Au₃LiY₄ (space group #123) / AM05 / volume of the unit cell (Z = 1) 183.9 Å³
Ge₃S₅Se (space group #146) / rVV10 / unit cell volume (hexagonal axes, 27 atoms) 566.2 Å³
YTiGa (space group P4/nmm) / PET-OMat-S (machine-learned potential) / unit cell volume (Z = 2) 130.6 Å³
CdPb₃Se₃Te (space group #160) / DFT (LDA) / unit cell volume (hexagonal axes, 24 atoms) 719.6 Å³
ordered Ga₀.₅Al₀.₅N (space group #8) / SevenNet-l3i5 (machine-learned potential) / cell volume (16 atoms) 178.6 Å³
Rb2PuCl6 (space group P63mc) / r2SCAN+rVV10 / unit-cell volume (Z = 2) 533.7 Å³
CuOSeY (space group #129) / DFT (LDA) / volume of the unit cell (8 atoms) 123.2 Å³
FeGaNNi₂ (space group #123) / PET-OMat-S (machine-learned potential) / unit cell volume 54.17 Å³ / number of atoms in the cell 5
Al₂NbW₅ (space group #65) / DFT-r2SCAN / volume of the conventional unit cell 507.5 Å³ / number of atoms in the cell 32 / volume per atom 15.86 Å³
Pd4Ni (space group I4/mmm) / DFT (LDA) / volume of the conventional unit cell 134.0 Å³ / number of atoms in the cell 10 / volume per atom 13.40 Å³
Mo₃O₈Tl (space group #12) / r2SCAN+U / unit cell volume 439.0 Å³ / number of formula units Z 2
CoO₁₄Pa₄Y₂ (space group #12) / r2SCAN+U / unit cell volume 530.5 Å³ / number of formula units Z 2 / volume per atom 12.63 Å³